Crystal  Symmetry  Functional  Result
tetragonal LiAgHgBr4  I-4  DFT-PBEsol  unit cell volume (14 atoms) 411.2 Å³
antifluorite Mg2Pb  -  EAM (force field)  cell volume 367.2 Å³; number of atoms in the cell 12
Li2Cd3SiTe3S3  P1  DFT (r2SCAN)  unit-cell volume 313.2 Å³; number of formula units Z 1
monoclinic CuInMo2O8  C2/c  DFT (r2SCAN)  cell volume V (Z = 4) 547.7 Å³; volume per atom 11.41 Å³
orthorhombic HfTaTi2Si4  Pmmm  DFT-PBEsol  unit-cell volume 121.6 Å³; number of atoms in the cell 8
InMnVBr6  P312  DFT-PBEsol  unit-cell volume 261.6 Å³; number of atoms in the cell 9; volume per atom 29.07 Å³
orthorhombic Al3Si2  Pmma  DFT (r2SCAN)  unit cell volume 355.4 Å³; number of formula units Z 4; volume per atom 17.77 Å³
orthorhombic Mg3Ta2NbPt6  Cmmm  HSEsol  cell volume 370.0 Å³; number of atoms in the cell 24
rhombohedral NaMgAs  R-3m  DFT-PBEsol  volume of the conventional unit cell (hexagonal axes, Z = 6) 417.3 Å³; volume per atom 23.18 Å³
tetragonal CaAl3Au4  P4/mmm  PET-MAD-S 1.6 (machine-learned potential)  volume of the conventional unit cell (Z = 1) 142.8 Å³
rhombohedral MgYScHfO6  R3  DFT (r2SCAN)  conventional cell volume (hexagonal axes, 30 atoms) 364.3 Å³
tetragonal Ca3Al2O5F2  I4/mmm  HSEsol  unit cell volume 263.3 Å³; number of formula units Z 2; volume per atom 10.97 Å³
tetragonal SrCoSi  P4/nmm  DFT (r2SCAN)  cell volume V (Z = 2) 137.3 Å³
orthorhombic LaYPtRh  Amm2  r²SCAN+SOC  cell volume 183.8 Å³; number of formula units Z 2; volume per atom 22.97 Å³
Nb2O5  Pmmn  DFT (r2SCAN)  volume of the conventional unit cell 196.4 Å³; number of atoms in the cell 14
AgScPt2Ga2  P-3m1  PET-MAD-S 1.6 (machine-learned potential)  cell volume V (6 atoms) 98.00 Å³
tetragonal ThPtGe2Si  I4mm  r²SCAN+rVV10  cell volume V (Z = 2) 188.9 Å³
orthorhombic NbWSi  Fmmm  PET-OMat-S (machine-learned potential)  volume of the unit cell (Z = 8) 372.2 Å³; volume per atom 15.51 Å³
tetragonal MgCoSn  P4/nmm  DFT (r2SCAN)  unit cell volume 111.2 Å³; number of formula units Z 2
Dy15AsO24  R3  HSEsol  volume of the conventional unit cell (hexagonal axes, 120 atoms) 1740 Å³
tetragonal Hf2AgAs4  P-4m2  DFT-PBEsol  unit cell volume 133.0 Å³; number of formula units Z 1
monoclinic MgCdGe2N4  Pc  HSE06+D3  cell volume V 193.1 Å³; number of formula units Z 2
monoclinic Mg2ZrAg2Ga2  C2/m  DFT-PBEsol  cell volume 263.1 Å³; number of formula units Z 2; volume per atom 18.79 Å³
monoclinic Cu2Ga2TeS3  C2  DFT (r2SCAN)  unit cell volume 328.8 Å³; number of formula units Z 2